First-principles data

crystal & space group & functional & result \\
\hline
LaAlSi$_{2}$ & P$\bar{3}$m1, #164 & DFT (r2SCAN) & unit cell volume (Z = 2) 173.9 Å³ \\
InSn$_{3}$C$_{3}$N & Pm, #6 & SevenNet-0 (machine-learned potential) & unit cell volume 130.3 Å³; number of atoms in the cell 8 \\